First-principles data

With r²SCAN+rVV10, we obtain for P6/mmm TaB2(0001) on Fm-3m SrO(100) (remark: this method failed a lab check: work of separation) an interfacial work of separation of 1.24 J/m².
With DFT-r2SCAN, we obtain for the (110) surface of B2 YCd (YCd-terminated, with YCd beneath) an E_vac − EF of 3.68 eV.
With DFT-r2SCAN, we obtain for FrOsF6 [R-3] a minimum osmium–fluorine bond distance d_min of 1.89 angstrom and a minimum francium–fluorine bond distance d_min of 3.19 angstrom.
With DFT-HSE06, we obtain for TiHfGaAl [Pmmm] (with the lattice vectors of TiNbGaAl) a lowest ω_opt(Γ) (< 0 if imaginary) of 164.6 1/cm.